Simulation summary

1. orthorhombic VPd2 (Immm): PET-MAD-S 1.6 (machine-learned potential) volume of the unit cell (6 atoms) 84.54 Å³
2. zinc-blende NbN: DFT (r2SCAN) volume of the unit cell 107.1 Å³, number of formula units Z 4, volume per atom 13.39 Å³
3. rhombohedral VWN2 (R-3m): DFT (PBE) (remark: doubtful) volume of the unit cell (hexagonal axes) 114.7 Å³, number of formula units Z 3, volume per atom 9.558 Å³
4. HfSi3O8 (C2/m): DFT (r2SCAN) volume of the unit cell 212.5 Å³, number of atoms in the cell 24
5. trigonal MgCo7O8 (P3m1): MACE-MPA-0 (machine-learned potential) (remark: not the ground state) volume of the unit cell (16 atoms) 198.5 Å³
6. monoclinic Ti3GeO8 (P2/m): hybrid DFT (HSE06) volume of the unit cell (Z = 1) 120.6 Å³
7. BaB2OF6 (C2/c): DFT (PBE) volume of the unit cell 608.8 Å³, number of atoms in the cell 40
8. PdN2F2 (C2/m): r2SCAN+rVV10 volume of the unit cell (Z = 2) 158.0 Å³
9. monoclinic Ti2PdNiSi2 (P2_1/m): DFT (r2SCAN) volume of the unit cell 165.9 Å³, number of formula units Z 2, volume per atom 13.82 Å³
10. cubic ScAgIn2 (Pm-3m): DFT (r2SCAN) volume of the unit cell (Z = 4) 340.2 Å³
11. monoclinic Cu2Al2SeS3 (C2): optB88-vdW volume of the unit cell 314.2 Å³, number of formula units Z 2, volume per atom 19.64 Å³
12. rhombohedral InGa3N3As (R3m): PET-OMAD-S (machine-learned potential) volume of the unit cell (hexagonal axes) 350.6 Å³, number of formula units Z 3
13. tetragonal SrCaTiSnO6 (I-4): rigid-ion Morse (force field) volume of the unit cell 246.2 Å³, number of formula units Z 2, volume per atom 12.31 Å³
14. orthorhombic ordered Ga0.25Al0.75P0.75Sb0.25 (Amm2): BEEF-vdW volume of the unit cell 368.3 Å³, number of atoms in the cell 16
15. CsPdCl3 (C2/m): hybrid DFT (HSE06) volume of the unit cell 716.2 Å³, number of atoms in the cell 20, volume per atom 35.81 Å³
16. tetragonal FeCo3Ni4 (I4/mmm): DFT (r2SCAN) volume of the unit cell 172.3 Å³, number of atoms in the cell 16
17. monoclinic Sr6As2PAt3 (C2/m): DFT (PBEsol) volume of the unit cell (Z = 2) 852.1 Å³
18. tetragonal Ca5RhPd4 (P4/mmm): DFT (r2SCAN) volume of the unit cell (10 atoms) 210.0 Å³, volume per atom 21.00 Å³
19. monoclinic ScNbNi2 (Pm): DFT (PBE) volume of the unit cell 61.47 Å³, number of atoms in the cell 4
20. rhombohedral Pt3Te2 (R32): DFT (r2SCAN) volume of the unit cell (hexagonal axes, 15 atoms) 319.2 Å³
21. tetragonal Cs2HAuCl6 (I4/mmm): DFT (PBEsol) volume of the unit cell (20 atoms) 555.1 Å³
22. tetragonal Ta3TiW4 (P4/mmm): PET-OMAD-S (machine-learned potential) volume of the unit cell (8 atoms) 130.3 Å³
23. cubic Si4Ge3C (P-43m): GFN1-xTB (tight binding) volume of the unit cell (Z = 1) 155.9 Å³
24. In5Te3S2 (I4/mmm): DFT (PBEsol) volume of the unit cell 531.2 Å³, number of atoms in the cell 20